Calculated properties

CsRhF5 (cesium rhodium fluoride) (space group No. 74) | r²SCAN | energy offset ΔE to the next same-spin valence band 0.06 eV
C1 Cr1 Na2 O7 P1 (space group No. 11) | r2SCAN+U | energy offset ΔE to the next same-spin valence band 0.00 eV
NaU3O8 (space group P-62m) | r2SCAN+U | energy offset ΔE to the next same-spin valence band 0.07 eV
F4 Fe1 Ge1 (space group No. 31) | r2SCAN+U | energy offset ΔE to the next same-spin valence band 0.77 eV
MgVN2 (magnesium vanadium nitride) (space group No. 13) | r²SCAN | energy offset ΔE to the next same-spin valence band 0.19 eV
Cs3FeCl5 (cesium iron chloride) (space group No. 140) | r2SCAN+U+rVV10 | energy offset ΔE to the next same-spin valence band 0.00 eV | energy offset to the valence-band maximum of the other spin channel 0.88 eV
Ba5Y8Mn4O21 (barium yttrium manganese oxide) (space group No. 87) | r2SCAN+U | energy offset ΔE to the next same-spin valence band 0.00 eV
ZnAuF6 (zinc gold fluoride) (space group No. 148) | r²SCAN | energy offset ΔE to the next same-spin valence band 1.05 eV
MoOF (space group P3m1) | r2SCAN+U+rVV10 | energy offset ΔE to the next same-spin valence band 1.37 eV
Rb3AgF7 (rubidium silver fluoride) (space group No. 127) | r²SCAN | energy offset ΔE to the next same-spin valence band 0.00 eV
CH2CoO3 (space group R-3) | r2SCAN+U+rVV10 | energy offset ΔE to the next same-spin valence band 0.00 eV | energy offset to the valence-band maximum of the other spin channel 0.02 eV
La2CrO5 (lanthanum chromium oxide) (space group No. 62) | r2SCAN+U | energy offset ΔE to the next same-spin valence band 0.00 eV
TlBiMn2Cl8 (space group P-1) | r2SCAN+U+rVV10 | energy offset ΔE to the next same-spin valence band 0.01 eV
K2Cu2NpTe4 (potassium copper neptunium telluride) (space group No. 12) | r2SCAN+rVV10 | energy offset ΔE to the next same-spin valence band 0.33 eV
K2Li2PuS4 (potassium lithium plutonium sulfide) (space group No. 12) | r²SCAN | energy offset ΔE to the next same-spin valence band 0.09 eV
CuAlCr4Te8 (space group F-43m) | r2SCAN+rVV10 | energy offset ΔE to the next same-spin valence band 0.00 eV